DFT results

Formula, Space group, Functional, Result
Ga5C, C2, DFT-r2SCAN, unit cell volume (Z = 24) 2532 Å³
trigonal W2MgO6, "P-31m, no. 162", DFT-r2SCAN, unit cell volume 100.3 Å³; number of atoms in the cell 9; volume per atom 11.15 Å³
orthorhombic Pd2Ni4Mg3Sb3, "Imm2, no. 44", optB86b-vdW, unit cell volume (Z = 2) 372.4 Å³
ScAgAl, Amm2, r2SCAN+SOC, unit cell volume 112.7 Å³; number of atoms in the cell 6
trigonal AlInAsSb, "P3m1, no. 156", DFT-r2SCAN, unit cell volume 115.5 Å³; number of formula units Z 1; volume per atom 28.89 Å³
rhombohedral Hg7Sb2, "R-3, no. 148", r2SCAN+rVV10, "unit cell volume (hexagonal axes, Z = 3) 713.6 Å³"
orthorhombic GeW2O6, "Pbcn, no. 60", r2SCAN+U, unit cell volume 385.9 Å³; number of formula units Z 4; volume per atom 10.72 Å³
triclinic Hg8Mg2SeS9, "P1, no. 1", r2SCAN+rVV10, unit cell volume 445.0 Å³; number of atoms in the cell 20